CsRb2VO4 in I-42m, at 2.5 GPa / r2SCAN+D3(BJ)-ATM / frequency of the lowest Γ-point optical mode (negative values denote imaginary frequencies): 39.83 cm-1 / average electronic part of the relative permittivity: 2.893 / long-wavelength refractive index n_∞ averaged over polarisation directions: 1.701 / n_e − n_o: 0.003
Cd3Mg2S4Se in R3m, rhombohedral / DFT (PBEsol) / frequency of the lowest Γ-point optical mode (negative values denote imaginary frequencies): 27.08 cm-1
SrPb5Te6 in C2/m, monoclinic, external pressure of 3 GPa / r2SCAN meta-GGA / frequency of the lowest Γ-point optical mode (negative values denote imaginary frequencies): 37.13 cm-1 / average electronic part of the relative permittivity: 17.86 / long-wavelength refractive index n_∞ averaged over polarisation directions: 4.226
TaZrC in P31m, trigonal / DFT (PBEsol) / frequency of the lowest Γ-point optical mode (negative values denote imaginary frequencies): 96.03 cm-1 / phonon-induced electrical resistivity parallel to the basal plane at 300 K: 104.3 μΩ·cm / ρ_ph(300 K) along c: 93.12 μΩ·cm / λ_ep: 0.566 / electronic MFP λ_e (T = 300 K): 2.398 nm